Computed values

When AgK2 (space group #164) is calculated with r²SCAN+rVV10, the cell volume is 154.1 Å³, the number of formula units Z is 1 and the volume per atom is 51.37 Å³.

When Al5RuCoTa (space group #25) is calculated with r²SCAN+rVV10, the unit cell volume (8 atoms) is 112.7 Å³ and the volume per atom is 14.09 Å³.

When PbBr2 (space group Cmce) is calculated with rev-vdW-DF2, the cell volume V (12 atoms) is 434.3 Å³.

We ran DFT-r2SCAN on Ta2Tb2C3 (space group #12) and found that its unit cell volume is 219.4 Å³, its number of atoms in the cell is 14 and its volume per atom is 15.67 Å³.

When NpCa2Rb3O6 (space group #12) is calculated with DFT-r2SCAN, the unit cell volume is 411.4 Å³, the number of atoms in the cell is 24 and the volume per atom is 17.14 Å³.

We ran r²SCAN+rVV10 on TlSc2P (space group #166) and found that its volume of the conventional unit cell (hexagonal axes) is 261.0 Å³, its number of formula units Z is 3 and its volume per atom is 21.75 Å³.

When C2I13Cl5 (space group #1) is calculated with r²SCAN+D4, the unit cell volume (20 atoms) is 807.0 Å³.

When SiSe2 (space group #122) is calculated with rev-vdW-DF2, the volume of the unit cell is 306.7 Å³, the number of formula units Z is 4 and the volume per atom is 25.56 Å³.